{"formula": "BaCaSiS₄", "sg": "P2₁/m", "xc": "PET-MAD-S 1.6 (machine-learned potential)", "unit cell volume [Å³]": 349.1, "number of atoms in the cell": 14, "volume per atom [Å³]": 24.93}
{"formula": "stannite Cu₂HgSiTe₄", "sg": "I4̄2m", "xc": "r2SCAN", "unit cell volume [Å³]": 448.4, "number of formula units Z": 2}
{"formula": "tetragonal Ba₂YCu₃O₆", "xc": "r2SCAN", "unit cell volume [Å³]": 176.0, "number of atoms in the cell": 12}
{"formula": "CsNi2P2", "sg": "C2/m", "xc": "r2SCAN", "unit cell volume [Å³]": 212.2, "number of atoms in the cell": 10}